Within r2SCAN, the (0 0 1) surface of monoclinic Sr₃CuRhO₆ (space group C2/c) (terminated by Sr over O, from the bulk band edges) is found to have a CBM depth below vacuum of 2.74 eV.